HgCl (space group I4/mmm)
functional: optB88-vdW
cell volume V (8 atoms): 224.2 Å³
volume per atom: 28.03 Å³

AsAt₂Cd₄P (space group I4̄)
functional: r2SCAN
cell volume V: 547.5 Å³
number of formula units Z: 2
volume per atom: 34.22 Å³

BeCd₄SSe₄ (space group R3m)
functional: r2SCAN+D4+SOC
cell volume V (hexagonal axes, Z = 3): 763.8 Å³

Pb3ZrTi2O9 (space group Pm)
functional: PBEsol
cell volume V (Z = 1): 197.6 Å³